Simulation summary

Q: What does r2SCAN+rVV10 give for Li6PdSc2O7 (P-1)?
A: The formation energy is -2.48 eV/atom.

Q: What does r²SCAN give for Sc4PdAg2Al (R-3m)?
A: The shear modulus is 36.1 GPa, the Young's modulus is 96.0 GPa, the Poisson ratio is 0.33, the density is 5.68 g/cm³, the hydrostatic bulk modulus is 93.8 GPa and the universal anisotropy index is 0.98.

Task: estimate the r²SCAN result for LiTaTe2 (P6_3/mmc).
Answer: volume 22.8 Å³/atom

Q: What does r2SCAN+rVV10 give for ScAlTe3 (Ama2)?
A: The band centre from the valence band top (filled shells, Te 5p) is -2.35 eV.

Task: estimate the HSE06 result for HfZrVN3 (P3m1) (in the HfZrTiN3 lattice).
Answer: calculated band gap 0.00 eV

Q: What does r²SCAN give for Ta4BS5 (C2/m)?
A: The mean Bader basin volume (Ta) is 12.5 Å³, the mean Bader basin volume (B) is 12.0 Å³ and the mean Bader basin volume (S) is 22.7 Å³.

Q: What does r2SCAN+rVV10 give for C4H16N10O6Se (P-1)?
A: The formation energy is -0.45 eV/atom.

Q: What does PBEsol give for WPtNi2Al4 (R3m)?
A: The density of states within about 0.2 eV of the Fermi level is 0.550 states/eV per atom.

Task: estimate the HSE06 result for CaInGeH (P3m1).
Answer: lattice constant a 4.344 Å, lattice constant c 5.007 Å, density 4.639 g/cm³ and mean distance to the nearest neighbour 2.249 Å

Task: estimate the r2SCAN+U result for LiTiSi2O6 clinopyroxene (C2/c).
Answer: highest mode slope 4.0 cm-1/GPa, highest mode Gruneisen parameter 0.44 and bulk modulus 120 GPa

Task: estimate the r2SCAN+rVV10 result for Ba2SmInSe5 (Cmc2_1).
Answer: electron density of states mass 0.27 m_e, effective density of conduction states at 300 K 3.5e+18 per cm³, distance to the next conduction band 0.48 eV, hole mass 0.92 m_e, hole density of states mass 1.2 m_e and effective density of valence states at 300 K 3.2e+19 per cm³

Q: What does r2SCAN+SOC give for ZnAl2Te3Se (P1)?
A: The undoped conductivity over relaxation time (best conducting, 900 K) is 6.3e-05 ×10¹⁸ per Ω m s, the undoped conductivity over relaxation time (second, 900 K) is 4e-05 ×10¹⁸ per Ω m s and the undoped conductivity over relaxation time (third, 900 K) is 2.4e-05 ×10¹⁸ per Ω m s.